First-principles data

| Compound | Space group | Method | Remark | Bulk elastic modulus [GPa] |
|---|---|---|---|---|
| O2RbY | R-3m, no. 166 | r2SCAN meta-GGA | - | 88 |
| KNbS2 | P63/mmc | r2SCAN meta-GGA | - | 78 |
| PtSi3Sr | I4mm, no. 107 | r2SCAN meta-GGA | - | 106 |
| C18H12N2Se2 | P-1, no. 2 | r2SCAN+D3(BJ) | doubtful: it relaxed to a cell whose proportions differ from the given one's by over 8% | 13 |
| Ta4NbMo | C2/m | r2SCAN meta-GGA | - | 207 |
| BaMnS5Y2 | I4/mcm, no. 140 | r2SCAN meta-GGA | - | 67 |
| Ni15Ti4O24 | P-3m1 | r2SCAN+U | - | 194 |
| Co5Si3Zr | P63/m, no. 176 | r2SCAN meta-GGA | - | 211 |